With DFT-HSE06, we obtain for Ba5Bi2OS [No. 123] a volumetric mass density of 5.696 g/cm^3, an average nearest-neighbour interatomic distance of 3.074 Å, a lattice constant a of 5.189 Å, a unit cell dimension c of 12.48 Å and a mean distance between the sulfur site and the 6 closest atoms of 3.453 Å.
Calculations on Ni2Be2Si [No. 116] with DFT-r2SCAN yield a volumetric mass density of 5.18 g/cm^3, a cohesive energy (E_coh) of 4.46 eV/atom and a N(EF) of 0.177 per eV per atom.